Calculated properties

Compound & Symmetry & Case & Theory & Remark & Result \\
\hline
rhombohedral NiCu2In4 & R-3m, no. 166 & biaxial ε∥ = +3%, (0001) plane & r²SCAN & - & lowest optical phonon at the zone centre (negative if imaginary) 63.68 cm⁻¹ \\
tetragonal FeCo3Ga2 & P4/mmm, no. 123 & - & r²SCAN & - & states at the Fermi level per eV per atom of its element (Fe 3d) 0.089; states at the Fermi level per eV per atom of its element (Co 3d) 0.44; states at the Fermi level per eV per atom of its element (Ga 4s) 0.021; states at the Fermi level per eV per atom of its element (Ga 4p) 0.14 \\
SrV2O6 & Pnma & at 600 K & r²SCAN & - & lattice thermal conductivity (a) 1.4 W/(m K); lattice thermal conductivity (b) 3.9 W/(m K); lattice thermal conductivity (c) 1.2 W/(m K) \\
cubic TiSb12O20 & I23, no. 197 & (211) facet & r²SCAN & perhaps lowered by a distortion & surface energy 0.31 J/m2 \\
trigonal BaScCr2O8 & P-3m1, no. 164 & - & r2SCAN+U & - & net moment 0.08 μB/atom \\
α-aluminum arsenate & - & - & r²SCAN & - & vibrational free energy (50 K) 86 meV/atom; vibrational free energy (100 K) 85 meV/atom; vibrational free energy (200 K) 76 meV/atom; vibrational free energy (298 K) 61 meV/atom; vibrational free energy (600 K) -16 meV/atom; vibrational free energy (1000 K) -171 meV/atom \\
cubic Ca3YAu4 & Im-3m, no. 229 & - & r²SCAN & - & shear modulus 24.7 GPa; Young's modulus 66.0 GPa; Poisson ratio 0.34; density 8.93 g/cm³; hydrostatic bulk modulus 66.7 GPa; universal anisotropy index 0.06 \\
CsNaBr2 & P4/nmm & - & PBEsol+D3(BJ) & - & volume 34.8 Å³/atom \\
orthorhombic CaZn5 & Cmcm, no. 63 & - & r²SCAN & - & permittivity at 633 nm (ε1) -1.2; permittivity at 633 nm (ε2) 28 \\
monoclinic CaGeTe2 & Pm, no. 6 & - & r2SCAN and r2SCAN+rVV10 & signs depend on the cell's orientation & Pockels coefficient (r62) -51.7 pm/V; Pockels coefficient (r33) 22.5 pm/V; Pockels coefficient (r11) -14.6 pm/V; Pockels coefficient (r21) -10.8 pm/V; Pockels coefficient (r31) 4.64 pm/V; Pockels coefficient (r13) -3.46 pm/V \\
SrBi6O4(PO4)4 & P-1 & - & r²SCAN & - & isochoric specific heat at 298 K 0.313 J/(g K) \\
C16H18Cs2N4O12V2 & P-1 & - & r2SCAN+rVV10 shifted to the HSE06 gap & - & refractive index at long wavelengths 1.93; electronic permittivity 3.73; refractive index at 589 nm 2.11; birefringence at long wavelengths 0.567; birefringence at 589 nm 0.893; onset of direct absorption at 1 per μm 2.64 eV \\
monoclinic NiSn6Bi & C2/m, no. 12 & (110) facet, 10.3 Å thin film & HSE & - & work function 4.23 eV \\
tetragonal BaRhBiSb & P4/nmm, no. 129 & - & r2SCAN+rVV10 & - & quadrupole coupling size (Sb) 30.5 MHz; highest NQR line (Sb) 9.16 MHz \\
orthorhombic RhGeO4 & Cmmm, no. 65 & uniaxial [010] strain of +1% & DFT-LDA & - & lowest optical phonon at the zone centre (negative if imaginary) 102.3 cm⁻¹ \\
YCuSe2 & P2/m & Y on Cu's site & r2SCAN with HSE06 band edges & further charges may be stable & zero phonon line (hole capture at charge +1) 1.42 eV; relaxation energy (hole capture at charge +1) 0.18 eV; mean phonon energy (hole capture at charge +1) 23 meV; lower bound on the Huang Rhys factor (hole capture at charge +1) 7.8; classical barrier to nonradiative capture (hole capture at charge +1) 2.21 eV; emission peak if radiative (hole capture at charge +1) 1.25 eV \\
rhombohedral In6MoO12 & R-3, no. 148 & Mg_In center, Δμ at the growth limit of lowest defect ΔHf & r2SCAN with HSE06 band edges & - & formation energy with Fermi level at valence band top (charge +1) 1.51 eV; formation energy with Fermi level at valence band top (charge -1) 3.06 eV \\
orthorhombic YLu2TaO7 & Cmcm, no. 63 & - & GGA-PBEsol & - & hole mass (harmonic mean over directions) 1.612 m_e \\
tetragonal Ti2Ni2GaSb & I-42d, no. 122 & (101) facet, outermost layer a half layer of Ni, subsurface TiSb, Ni and TiGa & r²SCAN & - & outer atoms move out from slab middle (Ni) -0.22 Å \\
rhombohedral CuRhS2 & R3m, no. 160 & - & r²SCAN & - & shear modulus 47.4 GPa; Young's modulus 126 GPa; Poisson ratio 0.33; density 5.92 g/cm³; hydrostatic bulk modulus 118 GPa; universal anisotropy index 0.15 \\
MgTi3Ru4 & R-3m & +2% biaxial strain in the (0001) plane, other dimensions held & r²SCAN & - & density of states within about 0.2 eV of the Fermi level 0.658 states/eV per atom; energy relative to the unstrained cell 15.55 meV/atom; mean in-plane stress, positive in tension 8.214 GPa \\
tetragonal HfTi2Mg & P4/mmm, no. 123 & - & HSE & - & volume 19.0 Å³/atom \\
cubic ZnAl2O4(100)/rhombohedral NaInSe2(10-14) & - & - & r2SCAN+rVV10 & - & shortest distance across 2.08 Å \\
tetragonal Tl2NiCrF6 & I4/mmm, no. 139 & - & r2SCAN+U & - & volume 14.3 Å³/atom \\
AlAs & - & Sn migration by the vacancy mechanism, zinc-blende, on Al's site, paired with a vacancy of Al, charge -2 & RPA+ on r2SCAN's orbitals & this method missed its lab check & migration barrier (in all three dimensions) 1.96 eV \\
monoclinic Y4MgSe7 & Cm, no. 8 & - & HSE & - & calculated least direct gap 1.88 eV; calculated band gap with spin-orbit coupling 1.32 eV \\
amorphous Al0.82Ti0.13Ta0.05O1.615 & - & - & r2SCAN+rVV10 & a learned potential made the glass & electronic dielectric constant 3.24; static dielectric constant 10.8 \\
monoclinic ordered Mg0.125Zn0.875O & Cm, no. 8 & - & GW (G₀W₀@r2SCAN) & - & quasiparticle weight at valence top 0.76; quasiparticle weight at conduction bottom 0.82 \\
orthorhombic Mg2AsN3 & Cmc21, no. 36 & hole carriers & r2SCAN + SOC & - & Seebeck coefficient at 900 K (doping 1e+18 per cm³) 800 μV/K; Seebeck coefficient at 900 K (doping 1e+19 per cm³) 601 μV/K; Seebeck coefficient at 900 K (doping 1e+20 per cm³) 404 μV/K; Seebeck coefficient at 900 K (doping 1e+21 per cm³) 214 μV/K \\
triclinic CrPSe3 & P-1, no. 2 & - & r2SCAN+rVV10 & - & electron mass within layers 0.98 m_e; electron density of states mass 1.3 m_e; effective density of conduction states at 300 K 3.6e+19 per cm³; distance to the next conduction band of its spin 0.07 eV; distance to the conduction bottom of the other spin 0.41 eV; hole mass 2.1 m_e \\
hexagonal Nb2FeGa3 & P63/mmc, no. 194 & (10-10) facet, 8.7 Å thin film & PBEsol+DMFT & - & largest lasting moment of a d shell in the paramagnet 0.586 μB; largest instantaneous moment of a d shell 1.892 μB; mass enhancement of the quasiparticles 1.419 \\
amorphous Ge25Sb16Se59 & - & - & r2SCAN+rVV10 & a learned potential made the glass & electronic dielectric constant 9.03; static dielectric constant 18.3 \\